- SiGe3 (No. 115): mBEEF cell volume V 87.19 Å³, number of formula units Z 1
- CoTaSi (No. 62): PBE volume of the unit cell (12 atoms) 159.8 Å³
- LiVPtHg (F-43m): LDA volume of the conventional unit cell 232.6 Å³, number of atoms in the cell 16, volume per atom 14.54 Å³
- Pb3GeSi14C2 (No. 6): PBEsol unit cell volume (20 atoms) 411.0 Å³
- ZrPb2O6 (No. 60): r2SCAN unit cell volume 478.8 Å³, number of atoms in the cell 36
- cubic perovskite BZO: PET-OMAD-S (machine-learned potential) volume of the conventional unit cell 73.19 Å³, number of formula units Z 1
- potassium monoferrite (No. 182): r2SCAN+U conventional cell volume 259.0 Å³, number of atoms in the cell 16
- In6As5Sb (No. 156): GFN1-xTB (tight binding) cell volume V (12 atoms) 350.1 Å³, volume per atom 29.18 Å³